Computed values

crystal, space group, method, remark, total spin moment [μB per formula unit]
C2GaNb4Zn, P-6m2, DFT (r2SCAN), -, 0.00
Au5Ir4Ni, P4/mmm, DFT-PBEsol, -, 0.34
Pt2In3, P-3m1, r2SCAN+rVV10, -, 0.00
BaAu, Pnma, DFT-PBE, -, 0.00
Ba2RuO3(BO3), R3m, DFT (r2SCAN), -, 0.00
Li8NiO24Ta7, P1, DFT (r2SCAN), the magnetic order is undecided, 1.00
Fe3Cu, I4/mmm, hybrid DFT (HSE06), another spin order may be lower, 9.04
orthorhombic LaLuO3, -, hybrid DFT (HSE06), -, 0.00